Simulation summary

compound & space group & case & theory & remark & surface energy per unit area [J/m²] \\
\hline
Sr₃Ge₂N₂ & P2₁/m & (301̄) surface plane & r2SCAN & - & 0.77 \\
HfTiNiSi2 & I-4m2 & (100) surface, 3.8 Å film & GAM & doubtful: it includes the strain energy of another functional's geometry & 1.99 \\